Computed values

Calculations on FeLuH5 (Cmcm) with r2SCAN yield a shear modulus of 58.1 GPa, a tensile modulus of 145 GPa, a Poisson's ratio ν of 0.25, a D_calc of 7.64 g/cc, an incompressibility K of 93.6 GPa and a universal elastic anisotropy (AU) of 0.44.

Calculations on B on the C site (B_C) in Al5C3N (P63mc) (Wyckoff site 2a, x = 0, y = 0, z = 0.35) with r²SCAN with HSE06 band edges yield a (0/-) thermodynamic transition level above the valence band edge of 0.16 eV and a (0/-) thermodynamic transition level below the conduction band edge of 1.47 eV.